Simulation summary

Calculations on ZrPd5 (Cmmm) with vdW-DF3-opt2 yield a cell volume (12 atoms) of 188.2 Å³.
With r2SCAN, we obtain for UNiRuSi2 (P4/nmm, No. 129) a cell volume of 158.0 Å³, a number of atoms in the cell of 10 and a volume per atom of 15.80 Å³.
Calculations on ordered Hf0.5Zr0.5SeS0.25Te0.75 (Pm, No. 6) with rVV10 yield a cell volume (12 atoms) of 335.3 Å³.
Calculations on CaZrIr2Al (I-4m2, No. 119) with HSE06 yield a cell volume (10 atoms) of 201.4 Å³.